DFT results

PdRuCl6 (C2/m) was studied in r²SCAN+rVV10, where its M_tot equals 0.00 μB per formula unit.
YFe3Co2 (No. 191) was studied in r2SCAN meta-GGA, where its M_tot equals 10.81 μB per formula unit.
Within r²SCAN+rVV10, LaIn2I5 (Amm2) is found to have a M_tot of 0.00 μB per formula unit.
SmTl3 (Pm-3m) was studied in r2SCAN meta-GGA (remark: 4f moments left out), where its M_tot equals 0.00 μB per formula unit.
SrRuO3 (No. 74) was studied in DFT (PBEsol), where its M_tot equals 1.76 μB per formula unit.
BaSr5Ni2O8 (C2) was studied in HSE06 hybrid DFT (remark: another spin order may be lower), where its M_tot equals 4.0 μB per formula unit.
Within r²SCAN+D4, Lu2Se3 (No. 166) is found to have a M_tot of 0.00 μB per formula unit.
Within r2SCAN meta-GGA, LiMg3Ge (P4/nmm) is found to have a M_tot of 0.00 μB per formula unit.
W2Be2C3 (No. 194) was studied in r2SCAN meta-GGA, where its M_tot equals 0.00 μB per formula unit.
Within r²SCAN+rVV10, RbTlGa2Te3 (No. 10) is found to have a M_tot of 0.00 μB per formula unit.
CsTaO3 (No. 99) was studied in HSE06 hybrid DFT, where its M_tot equals 0.00 μB per formula unit.
Mg4ZnO5 (No. 2) was studied in r2SCAN meta-GGA, where its M_tot equals 0.00 μB per formula unit.